Calculated properties

Crystal  Space group  Theory  Phonon free energy Fph(50 K) [meV/atom]  Phonon free energy Fph(100 K) [meV/atom]  Phonon free energy Fph(200 K) [meV/atom]  Phonon free energy Fph(298 K) [meV/atom]  Phonon free energy Fph(600 K) [meV/atom]  Phonon free energy Fph(1000 K) [meV/atom]
TlCuHfSe₃ (thallium copper hafnium selenide)  Cmcm  r²SCAN  20  12  -17  -57  -226  -509
Sr₃Ta₂O₈ (strontium tantalum oxide)  C2/c  r²SCAN  61  59  48  30  -65  -245
Rb₂CuVS₄ (rubidium copper vanadium sulfide)  Fddd  r2SCAN+rVV10  35  30  9  -22  -159  -399
X1-La₂SiO₅  -  r²SCAN  69  67  57  39  -52  -226
FeVO4  Cmcm  r2SCAN+U  75  74  66  52  -27  -186
SrGa₂S₄ (strontium gallium sulfide)  Cccm  r²SCAN  38  35  18  -9  -132  -355
C2H3N  Cmc21  r2SCAN+rVV10  212  211  203  191  133  19
Y₂CuP₂O  C2/m  r²SCAN  43  40  26  3  -110  -319
KLiYF₅ (potassium lithium yttrium fluoride)  P2₁/c  r²SCAN  49  47  35  14  -90  -286
Cu₃AsSe₂S₂  Fmm2  r²SCAN  30  26  6  -26  -164  -407
Ca₄CeN₄ (calcium cerium nitride)  C2/m  r²SCAN  49  47  36  16  -85  -277
Sr₂CeO₄ (strontium cerium oxide)  Pbam  r²SCAN  48  45  33  11  -94  -293
GdAg₂In intermetallic  Fm3̄m  r²SCAN  15  7  -26  -70  -250  -549
SrGaH₅ (strontium gallium hydride)  Pnma  r²SCAN  138  136  127  113  46  -88
rock-salt GaTe  Fm3̄m  r²SCAN  16  8  -23  -66  -243  -537
antiperovskite Co₃InN  -  r²SCAN  48  46  33  11  -96  -296
ordered CaSe₀.₇₅S₀.₂₅  P4/mmm  r2SCAN+rVV10  31  27  9  -20  -151  -385
Cr₃BO₆  Pnma  r2SCAN+U  92  92  88  79  19  -111
CaAgP (calcium silver phosphide)  P6̄2m  r²SCAN  30  26  6  -24  -161  -401
MgGaN (magnesium gallium nitride)  P4/nmm  r²SCAN  57  55  45  26  -70  -253
MnInCrO₄ (manganese indium chromium oxide)  Imma  r2SCAN+U  66  64  56  41  -41  -207
BaCO3  Pmmn  r²SCAN  94  91  79  59  -32  -203
Ag2Ni3F8  C2/m  r2SCAN+U  46  43  28  5  -107  -314
LiTa₃O₈ (lithium tantalum oxide)  C2/c  r²SCAN  70  68  60  44  -40  -207
Ga₄SnSb₂Te  I4̄2m  r2SCAN+rVV10  25  19  -5  -40  -192  -453
CaSn₂O₃ (calcium tin oxide)  Pnma  r2SCAN+rVV10  51  48  34  12  -96  -297
CsGdMo₂O₈ (cesium gadolinium molybdenum oxide)  P2/c  r²SCAN  65  62  47  25  -78  -270
SrZn₅ intermetallic  P6/mmm  r²SCAN  22  16  -8  -44  -200  -466
BiNiSe (bismuth nickel selenide)  P2₁3  r²SCAN  24  19  -4  -39  -188  -447
BaMnSnF₆ (barium manganese tin fluoride)  P3  r2SCAN+U  36  33  15  -13  -140  -367
Cs₃(NH₃)₄F₃  I4̄3d  r²SCAN  196  194  182  164  84  -62
Bi₄MgO₉ (bismuth magnesium oxide)  P2/c  r²SCAN  55  52  39  18  -86  -280